Sb2SO6 in C2/c, monoclinic was studied in PBEsol, where its lowest optical phonon frequency at Γ (imaginary shown as negative) equals 56.02 1/cm, its average high-frequency dielectric constant equals 4.777 and its isotropically averaged refractive index n(λ → ∞) equals 2.186. Within EAM (force field), Ta2W4Mo in R-3m (+1.6% uniaxial strain along [0001], other dimensions held) is found to have a lowest optical phonon frequency at Γ (imaginary shown as negative) of 113.7 1/cm. Within r2SCAN+D3(BJ), C4H6N2Te2Ge in Pmmn, orthorhombic (external pressure of 2 GPa) is found to have a lowest optical phonon frequency at Γ (imaginary shown as negative) of 26.98 1/cm. Be2SSe in I-42d was studied in r2SCAN, where its lowest optical phonon frequency at Γ (imaginary shown as negative) equals 166.2 1/cm, its average lattice thermal conductivity at room temperature equals 56.53 W m⁻¹ K⁻¹, its lattice thermal conductivity perpendicular to the c axis at room temperature equals 54.48 W m⁻¹ K⁻¹, its κ_ph ∥ c at room temperature equals 60.64 W m⁻¹ K⁻¹ and its mean κ_lat of the monoisotopic crystal at room temperature equals 67.92 W m⁻¹ K⁻¹. Al6GaBN8 in P-4m2, tetragonal was studied in r2SCAN, where its lowest optical phonon frequency at Γ (imaginary shown as negative) equals 204.0 1/cm, its average lattice thermal conductivity at room temperature equals 64.40 W m⁻¹ K⁻¹, its lattice thermal conductivity perpendicular to the c axis at room temperature equals 64.99 W m⁻¹ K⁻¹, its κ_ph ∥ c at room temperature equals 63.20 W m⁻¹ K⁻¹ and its mean κ_lat of the monoisotopic crystal at room temperature equals 66.12 W m⁻¹ K⁻¹. Within PBEsol, Al3InSbAs3 in P3m1, trigonal (+1.5% equibiaxial strain in (10-10)) is found to have a lowest optical phonon frequency at Γ (imaginary shown as negative) of 37.80 1/cm. Within r2SCAN, antiperovskite tetramanganese nitride in Pm-3m, cubic (under uniaxial strain of +0.5% in the [001] direction) is found to have a lowest optical phonon frequency at Γ (imaginary shown as negative) of 188.2 1/cm. Within LDA, AlBrI2 in Cm, monoclinic is found to have a lowest optical phonon frequency at Γ (imaginary shown as negative) of 35.70 1/cm. Tl2Pt2AgLa in Cccm, orthorhombic was studied in PET-OMAD-S (machine-learned potential), where its lowest optical phonon frequency at Γ (imaginary shown as negative) equals -66.80 1/cm. Within PET-MAD-S 1.6 (machine-learned potential), IrCo3Nb4 in I4/mmm, tetragonal (under uniaxial strain of -1.5% in the [110] direction) is found to have a lowest optical phonon frequency at Γ (imaginary shown as negative) of 58.19 1/cm. Within PBEsol, Ti4C2AsSe in P-6m2, hexagonal is found to have a lowest optical phonon frequency at Γ (imaginary shown as negative) of 129.3 1/cm, an e-ph resistivity at room temperature (I ∥ ab) of 30.25 μΩ·cm, a c-axis resistivity due to electron-phonon scattering at room temperature of 41.80 μΩ·cm, an electron-phonon coupling constant λ of 0.336 and an electron MFP at room temperature of 6.401 nm. Within SevenNet-l3i5 (machine-learned potential), Hg3Cd2Te5 in I-4m2, tetragonal is found to have a lowest optical phonon frequency at Γ (imaginary shown as negative) of 20.65 1/cm. Zn3Au2Nb in P4/mmm, tetragonal was studied in PBEsol, where its lowest optical phonon frequency at Γ (imaginary shown as negative) equals 48.91 1/cm. Within PBEsol, BiIn4 in P-3m1, trigonal (under uniaxial strain of +0.8% in the [1-100] direction) is found to have a lowest optical phonon frequency at Γ (imaginary shown as negative) of 19.87 1/cm. Within AM05, CuCaAs in P63/mmc, hexagonal is found to have a lowest optical phonon frequency at Γ (imaginary shown as negative) of 84.13 1/cm. Within PBEsol, HgZnPd4Ca4 in C2/m, monoclinic is found to have a lowest optical phonon frequency at Γ (imaginary shown as negative) of 45.04 1/cm. RhNaF6 in R-3, rhombohedral was studied in r2SCAN, where its lowest optical phonon frequency at Γ (imaginary shown as negative) equals -857.0 1/cm. CuTiHf in I4mm, tetragonal was studied in PET-MAD-S 1.6 (machine-learned potential), where its lowest optical phonon frequency at Γ (imaginary shown as negative) equals 133.7 1/cm. Within rVV10, CsH2I in Pmmn, orthorhombic is found to have a lowest optical phonon frequency at Γ (imaginary shown as negative) of -185.5 1/cm. V2GaInO8 in C2/m, monoclinic was studied in r2SCAN, where its lowest optical phonon frequency at Γ (imaginary shown as negative) equals 128.6 1/cm. Within r2SCAN, Bi2AuK5 in R-3m, rhombohedral is found to have a lowest optical phonon frequency at Γ (imaginary shown as negative) of 27.10 1/cm. Within PBEsol, ZnNi2Sc3 in P4/mmm, tetragonal is found to have a lowest optical phonon frequency at Γ (imaginary shown as negative) of 94.29 1/cm. Within r2SCAN, Ga2In2P3As in R3m, rhombohedral is found to have a lowest optical phonon frequency at Γ (imaginary shown as negative) of 41.10 1/cm. K2CaZnSTe2 in Cm was studied in r2SCAN, where its lowest optical phonon frequency at Γ (imaginary shown as negative) equals 62.13 1/cm, its average high-frequency dielectric constant equals 4.408 and its isotropically averaged refractive index n(λ → ∞) equals 2.099.